sodium triniobate [No. 59] by r²SCAN => mean phonon frequency (Na) 151 cm-1, mean phonon frequency (Nb) 262 cm-1, mean phonon frequency (O) 433 cm-1
Pd2Y2O5 [No. 84] by r²SCAN => mean phonon frequency (Y) 170 cm-1, mean phonon frequency (Pd) 206 cm-1, mean phonon frequency (O) 441 cm-1
ordered AgI0.75Br0.25 [No. 121] by r²SCAN+rVV10 => mean phonon frequency (Ag) 67 cm-1, mean phonon frequency (I) 85 cm-1, mean phonon frequency (Br) 106 cm-1
Mn2Ag2GeS6 [No. 12] by r²SCAN => mean phonon frequency 192 cm-1, Debye temperature of the mean phonon frequency 368 K, widest phonon gap 0 cm-1, zero point energy 35.7 meV/atom, isochoric specific heat at 298 K 0.426 J/(g K)